Calculated properties

CdHgS2 (space group R3m) was studied in PBEsol, where its unit cell volume (hexagonal axes) equals 300.2 Å³ and its number of formula units Z equals 3.

Within r2SCAN+rVV10, GdIBr (space group Pm) is found to have a conventional cell volume (Z = 2) of 204.9 Å³ and a volume per atom of 34.15 Å³.

Within PBEsol, purple plague (Al2Au) (space group Fm-3m) is found to have a cell volume V of 217.3 Å³ and a number of atoms in the cell of 12.

Within HSE06, Rb2Tl12Te7 (space group P-6) is found to have a volume of the unit cell of 822.4 Å³ and a number of formula units Z of 1.

Cd4Al6O13 (space group I-43m) was studied in r2SCAN+rVV10, where its cell volume V equals 645.4 Å³ and its number of formula units Z equals 2.

GaAl2Se2S2 (space group P-3m1) was studied in r2SCAN+rVV10, where its unit cell volume equals 308.7 Å³ and its number of atoms in the cell equals 14.

NbW3S3Se4Te (space group Cm) was studied in rev-vdW-DF2, where its unit cell volume (Z = 2) equals 492.7 Å³ and its volume per atom equals 20.53 Å³.

Within r2SCAN, Ta2PdGe2 (space group I4/mmm) is found to have a unit cell volume (10 atoms) of 172.9 Å³ and a volume per atom of 17.29 Å³.

GaI2 (space group C2) was studied in PBEsol, where its volume of the conventional unit cell equals 464.0 Å³ and its number of atoms in the cell equals 12.

ZnO (space group Cmc21) was studied in PBEsol, where its unit cell volume (Z = 4) equals 93.58 Å³ and its volume per atom equals 11.70 Å³.

Within LDA, BiSbTe2 (space group P3m1) is found to have a unit-cell volume of 385.1 Å³ and a number of atoms in the cell of 12.

alpha-calcium difluoride was studied in LDA, where its cell volume V equals 150.6 Å³, its number of atoms in the cell equals 12 and its volume per atom equals 12.55 Å³.